Simulation summary

At the MACE-MPA-0 (machine-learned potential) level, CaMg₂Ni₃H₉ in P3̄m1, No. 164 shows a unit cell volume of 119.0 Å³ and a number of formula units Z of 1.
According to PBEsol, MnFe₂PtPd₈ in Pmm2, No. 25 has a cell volume of 169.7 Å³ and a number of atoms in the cell of 12.
According to PBEsol, In in Pm-3m has a cell volume V of 27.50 Å³ and a number of atoms in the cell of 1.
According to r2SCAN+rVV10, Ti4Nb2ZnSb in Pmmm has a conventional cell volume of 137.1 Å³ and a number of atoms in the cell of 8.
According to r2SCAN+rVV10, Ag₂AuIrCl₈ in P1̄, No. 2 has a cell volume of 270.1 Å³ and a number of formula units Z of 1.
According to r²SCAN, HfCuSi in P4/nmm, No. 129 has a unit-cell volume of 90.72 Å³ and a number of formula units Z of 2.
At the PET-OMat-S (machine-learned potential) level, Au₂In in P6₃/mmc, No. 194 shows a volume of the unit cell (Z = 2) of 118.7 Å³ and a volume per atom of 19.78 Å³.
According to MACE-MPA-0 (machine-learned potential), Ni₂CuAl₃ in P3m1, No. 156 has a cell volume of 78.72 Å³ and a number of atoms in the cell of 6.
At the r²SCAN level, Mo₂₅Re₃ in Amm2, No. 38 shows a unit cell volume (56 atoms) of 870.8 Å³.
At the r²SCAN level, Au2CuSn3 in P6322 shows a volume of the conventional unit cell (12 atoms) of 259.3 Å³ and a volume per atom of 21.61 Å³.
According to HSE06, Tl₂Ca₂Pb₂Mg₃Ge₄S₁₆ in I4̄2d, No. 122 has a unit cell volume (116 atoms) of 2796 Å³.
At the r²SCAN level, Ti₂SiN₄ in Pbam, No. 55 shows a volume of the conventional unit cell (Z = 2) of 125.4 Å³.
According to r²SCAN, Ca₃Cu₂Si₄ in C2/m, No. 12 has a volume of the conventional unit cell (Z = 2) of 363.4 Å³ and a volume per atom of 20.19 Å³.
According to MACE-MPA-0 (machine-learned potential), CsRbFeH4 in I-4m2 has a conventional cell volume of 322.8 Å³ and a number of formula units Z of 2.
At the PET-OMat-S (machine-learned potential) level, Sc₃Co₆ZnIn₂ in C2/m, No. 12 shows a cell volume of 346.7 Å³ and a number of formula units Z of 2.
According to PET-MAD-S 1.6 (machine-learned potential), Rb₂NaZnF₆ in Fm3̄m, No. 225 has a cell volume V (Z = 4) of 592.9 Å³.
According to r2SCAN+rVV10, C₆H₄Br₂ in P2₁/c, No. 14 has a volume of the conventional unit cell (Z = 2) of 317.8 Å³.
According to r²SCAN, LaPdGa2 in Cmmm has a conventional cell volume (Z = 4) of 341.6 Å³.
At the PBEsol level, CdZnSi₂As₄ in I4̄, No. 82 shows a volume of the conventional unit cell of 361.2 Å³ and a number of formula units Z of 2.
At the PBEsol level, MoW₃ in Immm, No. 71 shows a unit cell volume of 124.8 Å³ and a number of atoms in the cell of 8.
At the PBE+D3 level, calcite-type iron borate in R3̄c, No. 167 (remark: D3 may have made this false) shows a unit cell volume (hexagonal axes, Z = 6) of 275.7 Å³.
According to PBEsol, Ta4CoRh in F-43m (remark: not the ground state; doubtful) has a cell volume of 402.4 Å³, a number of atoms in the cell of 24 and a volume per atom of 16.77 Å³.
At the r²SCAN level, NdIrP in I41md shows a cell volume V (12 atoms) of 236.7 Å³.
According to MS1, Rb2MnI6 in Fm-3m has a unit-cell volume of 1534 Å³ and a number of formula units Z of 4.
According to r²SCAN, VMo₄Si₃ in I4/mcm, No. 140 has a unit-cell volume (Z = 4) of 444.5 Å³.
According to vdW-DF-C09, CdSiS₃ in R3̄, No. 148 has a unit-cell volume (hexagonal axes, 30 atoms) of 567.9 Å³ and a volume per atom of 18.93 Å³.
According to r²SCAN, PdPt₂Sn₄ in R3̄m, No. 166 has a unit cell volume (hexagonal axes) of 445.8 Å³ and a number of formula units Z of 3.
According to PBE, CdI2-type palladium ditelluride has a volume of the unit cell (Z = 1) of 75.90 Å³.
At the optB88-vdW level, BaPtZn₂Ge in I4mm, No. 107 shows a unit cell volume of 217.5 Å³, a number of atoms in the cell of 10 and a volume per atom of 21.75 Å³.
At the r²SCAN level, KNpF₄ in Cmmm, No. 65 shows a unit-cell volume of 201.2 Å³ and a number of formula units Z of 2.
According to HSEsol, GaAl₂TeBr₅ in Pm, No. 6 has a unit-cell volume of 617.8 Å³, a number of atoms in the cell of 18 and a volume per atom of 34.32 Å³.
According to MS-PBEl, MgZrAuPd in F4̄3m, No. 216 has a unit cell volume of 287.7 Å³, a number of formula units Z of 4 and a volume per atom of 17.98 Å³.